Computed values

| Compound | Symmetry | Functional | Result |
|---|---|---|---|
| Ba3Pd2Zn3 intermetallic | Cmcm | r²SCAN | volume of the unit cell (32 atoms) 883.5 Å³ |
| Al4In2N5As | P1 | PBEsol | volume of the unit cell (Z = 1) 161.7 Å³ |